First-principles data

Q: What does LDA give for YScGaN3 [P3m1]?
A: The unit cell volume is 68.19 Å³, the number of atoms in the cell is 6 and the volume per atom is 11.37 Å³.

Q: What does PET-OMAD-S (machine-learned potential) give for InMg2NaSe2S2 [Fmm2]?
A: The unit cell volume is 835.5 Å³ and the number of atoms in the cell is 32.

Task: estimate the PBEsol result for ordered Pb4CdTe1.5S0.5Se3 [Pm].
Answer: unit cell volume 567.3 Å³ and number of atoms in the cell 20

Q: What does HSE06+D3(BJ) give for zirconium nitride iodide [P4/nmm]?
A: The volume of the conventional unit cell is 124.4 Å³ and the number of atoms in the cell is 6.

Q: What does r2SCAN+rVV10 give for CrMg2I6 [C2/m]?
A: The unit cell volume is 609.8 Å³, the number of formula units Z is 2 and the volume per atom is 33.88 Å³.

Q: What does r2SCAN give for Cu3Hg4Ga [P4/mmm]?
A: The volume of the unit cell is 140.2 Å³, the number of atoms in the cell is 8 and the volume per atom is 17.52 Å³.

Task: estimate the PBE result for zinc-blende InP [F-43m].
Answer: volume of the unit cell (8 atoms) 212.2 Å³

Q: What does PBE give for NbTaAl2O8 [Cm]?
A: The unit-cell volume is 289.5 Å³ and the number of formula units Z is 2.

Task: estimate the r2SCAN result for zinc-blende manganese monotelluride.
Answer: unit cell volume 259.7 Å³ and number of formula units Z 4

Q: What does PBEsol give for SnCeSr2O6 [P4/mmm]?
A: The unit cell volume (10 atoms) is 150.9 Å³ and the volume per atom is 15.09 Å³.

Q: What does r2SCAN give for Al2GaInO6 [R3]?
A: The unit cell volume (hexagonal axes) is 292.7 Å³ and the number of formula units Z is 3.

Task: estimate the r2SCAN result for V4Bi3LaO16 [C222].
Answer: cell volume V 697.9 Å³ and number of formula units Z 2

Task: estimate the r2SCAN result for Al5Ni4O [P-4m2].
Answer: conventional cell volume (40 atoms) 477.2 Å³

Task: estimate the r2SCAN+rVV10 result for gold(V) fluoride [C2/c].
Answer: volume of the unit cell (Z = 4) 325.9 Å³ and volume per atom 13.58 Å³

Task: estimate the MACE-MPA-0 (machine-learned potential) result for Mg4Nb2O9 [P-3c1].
Answer: cell volume (Z = 2) 338.5 Å³

Task: estimate the PET-OMat-S (machine-learned potential) result for LaPdGa [Imm2].
Answer: unit cell volume 269.6 Å³ and number of formula units Z 4

Task: estimate the EAM (force field) result for Ta2W3 [R-3m].
Answer: cell volume V (hexagonal axes, 15 atoms) 249.6 Å³

Task: estimate the r2SCAN result for ScNiGe3 [Cmmm].
Answer: cell volume V 336.8 Å³ and number of atoms in the cell 20

Task: estimate the r2SCAN result for AgMgLiC4 [P2/c].
Answer: conventional cell volume 241.6 Å³ and number of atoms in the cell 14

Q: What does r2SCAN+D3(BJ)-ATM give for Nb3Zr5 [P4/mmm]?
A: The unit cell volume is 166.2 Å³ and the number of formula units Z is 1.

Task: estimate the PBEsol result for Co2SrAs2 [I4/mmm].
Answer: unit cell volume 175.5 Å³ and number of formula units Z 2

Task: estimate the r2SCAN result for GaRh2La2 [Cmce].
Answer: cell volume V 440.6 Å³ and number of atoms in the cell 20

Q: What does HISS give for Sn4CuPd2Ni [C2/m]?
A: The unit cell volume is 299.6 Å³ and the number of formula units Z is 2.

Task: estimate the PBEsol result for InBNSb [R3m].
Answer: conventional cell volume (hexagonal axes) 204.9 Å³ and number of formula units Z 3